Simulation summary

compound; space group; functional; result
Ba2HfTiS6; Cm; r²SCAN+rVV10; "volume of the conventional unit cell 481.2 Å³; number of atoms in the cell 20"
CdSnZn2Te4; I-4; BEEF-vdW; "volume of the conventional unit cell 576.4 Å³; number of formula units Z 2"